First-principles data

Boltzmann equation in r2SCAN+U run on Sr8Mn7O22 [Cmce, no. 64], temperature: 300 finished: mean relative phonon linewidth at 300 K (r2SCAN+U) = 3.0 %, wave-like tunneling fraction of the lattice thermal conductivity at 300 K from the Boltzmann transport equation with r2SCAN+U = 42.25 %
Boltzmann equation in r2SCAN+U run on iron cobaltite [Imma, no. 74] finished: mean relative phonon linewidth at 300 K (r2SCAN+U) = 0.9 %